{"compound": "LiLa6Sb", "space_group": "Fm-3m", "method": "DFT-PBEsol", "volume of the unit cell [Å³]": 968.6, "number of formula units Z": 4}
{"compound": "La₆Pb₂C", "space_group": "Fm3̄m", "method": "r²SCAN+rVV10", "volume of the unit cell [Å³]": 1080, "number of atoms in the cell": 36, "volume per atom [Å³]": 29.99}
{"compound": "KLiTe", "space_group": "P4/nmm", "method": "TPSS", "volume of the unit cell [Å³]": 184.3, "number of atoms in the cell": 6}
{"compound": "half-Heusler titanium cobalt antimonide", "space_group": "F4̄3m", "method": "DFT-PBEsol", "volume of the unit cell [Å³]": 196.9, "number of atoms in the cell": 12}
{"compound": "La₂ScZrN₄", "space_group": "P3̄m1", "method": "DFT-r2SCAN", "volume of the unit cell (Z = 1) [Å³]": 115.5}
{"compound": "Sr₂ZrNbO₆", "space_group": "P4/mmm", "method": "SevenNet-0 (machine-learned potential)", "volume of the unit cell (10 atoms) [Å³]": 142.6}
{"compound": "B2 ScAg", "space_group": "Pm3̄m", "method": "PBE+D3", "volume of the unit cell (Z = 1) [Å³]": 38.74}
{"compound": "aluminum tantalate", "space_group": "Cmmm", "method": "PET-OMAD-S (machine-learned potential)", "volume of the unit cell (12 atoms) [Å³]": 123.9, "volume per atom [Å³]": 10.33}
{"compound": "tantala", "space_group": "C2/m", "method": "DFT-r2SCAN", "volume of the unit cell (14 atoms) [Å³]": 244.8}
{"compound": "niobium phosphide", "space_group": "I4₁md", "method": "PET-OMAD-S+D3(BJ) (machine-learned potential)", "volume of the unit cell [Å³]": 120.2, "number of atoms in the cell": 8, "volume per atom [Å³]": 15.03}
{"compound": "SnSrFeBiO₆", "space_group": "F4̄3m", "method": "DFT-PBEsol", "remark": "not the ground state", "volume of the unit cell [Å³]": 532.4, "number of atoms in the cell": 40, "volume per atom [Å³]": 13.31}
{"compound": "In₅P₃As₂", "space_group": "R3m", "method": "DFT-PBEsol", "volume of the unit cell (hexagonal axes) [Å³]": 794.2, "number of atoms in the cell": 30, "volume per atom [Å³]": 26.47}
{"compound": "La₂ZnSb₄", "space_group": "P4̄m2", "method": "DFT-r2SCAN", "volume of the unit cell (Z = 1) [Å³]": 202.3}
{"compound": "UO2I", "space_group": "Cmcm", "method": "r²SCAN+rVV10", "volume of the unit cell [Å³]": 367.0, "number of atoms in the cell": 16}
{"compound": "Pb₃Si₃N₈", "space_group": "P6̄", "method": "DFT-r2SCAN", "volume of the unit cell (Z = 1) [Å³]": 193.2}
{"compound": "WMoSi₄", "space_group": "C2/m", "method": "DFT-PBE", "volume of the unit cell (12 atoms) [Å³]": 163.9}
{"compound": "Ba₂AcTaO₆", "space_group": "R3", "method": "DFT-HSE06", "volume of the unit cell (hexagonal axes) [Å³]": 526.2, "number of atoms in the cell": 30, "volume per atom [Å³]": 17.54}
{"compound": "Sr2TiTaO6", "space_group": "P4/mmm", "method": "PET-MAD-S 1.6 (machine-learned potential)", "volume of the unit cell (Z = 1) [Å³]": 125.8}
{"compound": "V2OF8", "space_group": "P-1", "method": "r²SCAN+U+rVV10", "volume of the unit cell [Å³]": 270.4, "number of formula units Z": 2}
{"compound": "double perovskite Cs2AgInF6", "space_group": "Fm-3m", "method": "DFT-PBEsol", "volume of the unit cell (40 atoms) [Å³]": 732.1}
{"compound": "hexabromodisilane", "space_group": "R3̄", "method": "r²SCAN+D3(BJ)", "volume of the unit cell (hexagonal axes, Z = 6) [Å³]": 805.5}
{"compound": "Mn₂SeS", "space_group": "Cmc2₁", "method": "r²SCAN+rVV10", "volume of the unit cell (16 atoms) [Å³]": 360.6, "volume per atom [Å³]": 22.54}
{"compound": "Li₂BiSbS₄", "space_group": "P2/m", "method": "SevenNet-0 (machine-learned potential)", "volume of the unit cell (8 atoms) [Å³]": 169.9}
{"compound": "MgHF", "space_group": "I4₁md", "method": "PET-MAD-S 1.6 (machine-learned potential)", "volume of the unit cell (Z = 8) [Å³]": 254.7, "volume per atom [Å³]": 10.61}